DFT results

Within r2SCAN, As1 Ba1 O6 V1 (P21/c, No. 14) is found to have an E_above_hull of 0.0 meV atom⁻¹, an atomisation energy per atom of 5.35 eV atom⁻¹ and a mass density of 4.56 g/cm³.